Simulation summary

Pd1 Zn11 Zr1 [P-1], neutral Pd antisite on the Zn site (next to 1 Pd, 9 Zn and 2 Zr), relative to the pure elements, supercell of 26 atoms / GAM (remark: doubtful: it includes the strain energy of another functional's geometry) / defect formation enthalpy ΔHf -0.48 eV